First-principles data

## NaCuCoSe2 in P3m1
DFT-r2SCAN results
net moment per magnetic atom with spins free to turn: 0.00 μB